Computed values

Formula, Functional, Remark, Result
BL La2GeI2 (SG #166), r2SCAN+rVV10, this method failed a lab check: normal stiffness, normal stiffness Kn 30.0 GPa/nm
bilayer Mg3Si4O10(OH)2, r2SCAN+rVV10, this method failed a lab check: normal stiffness, normal stiffness Kn 76.6 GPa/nm
BL PtTe2, r2SCAN+rVV10, -, normal stiffness Kn 91.4 GPa/nm; tangential interface stiffness (Kt) 64.1 GPa/nm; vertical separation Δz from the lower layer's top atom to the upper layer's bottom atom 2.611 Å
BL Na2MgS2O6(H2O)2, r2SCAN+rVV10, this method failed a lab check: normal stiffness, normal stiffness Kn 111 GPa/nm
BL SnPS3, r2SCAN+rVV10, -, normal stiffness Kn 37.3 GPa/nm; tangential interface stiffness (Kt) 9.9 GPa/nm; vertical separation Δz from the lower layer's top atom to the upper layer's bottom atom 3.101 Å